First-principles data

1. tetragonal Mg14MnVO16 (P4/mmm, tetragonal): r2SCAN+U phonon cutoff frequency 688 cm⁻¹, highest longitudinal-optic mode frequency at the Brillouin zone centre 686 cm⁻¹, first moment of the normalized phonon density of states 387 cm⁻¹, Debye temperature from the mean lattice vibrational frequency 741 K, max. phononic bandgap width 0 cm⁻¹, zero-point energy correction 71.9 meV per atom
2. Fe2(C2O4)(HPO4)2·2H2O (P-1): r2SCAN+U+rVV10 phonon cutoff frequency 3499 cm⁻¹, highest longitudinal-optic mode frequency at the Brillouin zone centre 3499 cm⁻¹, first moment of the normalized phonon density of states 796 cm⁻¹, Debye temperature from the mean lattice vibrational frequency 1527 K, max. phononic bandgap width 1430 cm⁻¹, zero-point energy correction 148.0 meV per atom
3. monoclinic AgCu2O2(SO4)2 (C2/m, monoclinic): DFT (r2SCAN) (remark: has imaginary modes; may be too low, without LO-TO splitting) phonon cutoff frequency 1241 cm⁻¹
4. monoclinic K2SrZn2O4 (C2/m, monoclinic): DFT (r2SCAN) phonon cutoff frequency 619 cm⁻¹, highest longitudinal-optic mode frequency at the Brillouin zone centre 619 cm⁻¹, first moment of the normalized phonon density of states 241 cm⁻¹, Debye temperature from the mean lattice vibrational frequency 463 K, max. phononic bandgap width 77 cm⁻¹, zero-point energy correction 44.9 meV per atom
5. antifluorite lithium sulfide (Fm-3m, cubic): DFT (r2SCAN) phonon cutoff frequency 512 cm⁻¹, highest longitudinal-optic mode frequency at the Brillouin zone centre 469 cm⁻¹, first moment of the normalized phonon density of states 301 cm⁻¹, Debye temperature from the mean lattice vibrational frequency 577 K, max. phononic bandgap width 6 cm⁻¹, zero-point energy correction 55.9 meV per atom
6. monoclinic Rb3FeS3 (P21/c, monoclinic): r2SCAN+rVV10 phonon cutoff frequency 373 cm⁻¹, highest longitudinal-optic mode frequency at the Brillouin zone centre 373 cm⁻¹, first moment of the normalized phonon density of states 146 cm⁻¹, Debye temperature from the mean lattice vibrational frequency 281 K, max. phononic bandgap width 75 cm⁻¹, zero-point energy correction 27.2 meV per atom
7. monoclinic Ba3Ag2S4 (C2/m, monoclinic): r2SCAN+rVV10 phonon cutoff frequency 270 cm⁻¹, highest longitudinal-optic mode frequency at the Brillouin zone centre 270 cm⁻¹, first moment of the normalized phonon density of states 132 cm⁻¹, Debye temperature from the mean lattice vibrational frequency 254 K, max. phononic bandgap width 0 cm⁻¹, zero-point energy correction 24.6 meV per atom
8. tetragonal CaCuN (P42/mmc, tetragonal): DFT (r2SCAN) phonon cutoff frequency 804 cm⁻¹, highest longitudinal-optic mode frequency at the Brillouin zone centre 784 cm⁻¹, first moment of the normalized phonon density of states 273 cm⁻¹, Debye temperature from the mean lattice vibrational frequency 523 K, max. phononic bandgap width 324 cm⁻¹, zero-point energy correction 50.7 meV per atom